Calculated properties

KRbRuSe2Cl4 (No. 119) by r²SCAN → enthalpy of formation -1.05 eV atom⁻¹
MgCePt2P2 (P-3m1) by N12 (remark: doubtful: it relaxed to a cell whose proportions differ from the given one's by over 8%) → enthalpy of formation -1.01 eV atom⁻¹
Fe2Pd6Cu (Fmmm) by r²SCAN + spin-orbit coupling → orbital moment of Cu for c-axis magnetisation 0.009 μB, orbital magnetic moment of copper with spins along the a axis 0.008 μB
BaZnSi3O8 (No. 2) by r²SCAN → 45 component of the elastic stiffness tensor in Voigt notation 0.7 GPa, 46 component of the elastic stiffness tensor in Voigt notation 5.0 GPa, 56 component of the elastic stiffness tensor in Voigt notation -0.4 GPa